compound; symmetry; system; theory; me* [m0]
tetragonal HfThCl8; #119; -; DFT (PBEsol); 1.94
orthorhombic ordered GaAs0.5P0.5; #26; (1+1) SL; hybrid DFT (HSE06); 0.17
triclinic AcAg2BSeS3; #1; -; DFT (PBEsol); 0.54
monoclinic NpAmO5; #15; -; DFT (r2SCAN); 2.60
tetragonal ordered Cs0.5Rb0.5I; #123; -; r2SCAN+rVV10; 0.30
monoclinic CsPaSe2Cl; #11; -; r2SCAN+rVV10; 26.00
C10H8CdCl2N2; Pban; -; r2SCAN+rVV10; 5.50
monoclinic Tl2VI4Cl2; #12; -; r2SCAN+U+rVV10; 5.80
trigonal CsLaSnI6; #149; -; r2SCAN+rVV10; 10.00
monoclinic BeCuGaSe3; #9; under biaxial strain of -1% in the (001) plane; DFT (PBEsol); 0.12
rhombohedral CsK2InCl6; #146; -; r2SCAN+rVV10; 0.93
tetragonal Rb2InBr4Cl; #107; -; DFT (r2SCAN); 0.53
monoclinic RbKAsH; #8; -; r2SCAN+rVV10; 0.31
rhombohedral RbNaLiP; #160; -; r2SCAN+rVV10; 0.19
CdHgC2N4; R-3m; 2 + 2 superlattice; DFT (r2SCAN); 0.88
rhombohedral Mg2ZrSnO6; #146; -; DFT (r2SCAN); 0.56
orthorhombic Cs3Sn2Br3Cl4; #71; -; r2SCAN+rVV10; 0.20
monoclinic CaVO(AsO4); #4; -; DFT (r2SCAN); 1.70
vacancy-ordered double perovskite Rb2ZrCl6; #225; -; r2SCAN+rVV10; 2.30
TlAg2VCl6; P1; -; r2SCAN+U+rVV10; 3.80
Sr2H3I; P-3m1; -; DFT (r2SCAN); 0.64
orthorhombic BaSI; #71; -; DFT (r2SCAN); 0.80
NiPS3; C2/m; +3% uniaxial strain along [100], other dimensions held; rev-vdW-DF2; 1.29
monoclinic Sr2AcBiO6; #14; -; DFT (r2SCAN); 0.66